HSE06 predicts that Th2(CN2)N2 (#164) (temperature: 300) has a lattice thermal conductivity along c at 300 K by the Boltzmann equation in HSE06 of 4.88 W/(m K).